Q: What does PBEsol, with independent particles give for Zr8Mg [I4/mmm, No. 139] (gap: HSE06)?
A: The layer thickness d (OD = 3, λ = 193 nm) is 63 nm, the film n at 193 nm is 0.80 and the thin-film extinction coefficient (k) at λ = 193 nm is 1.82.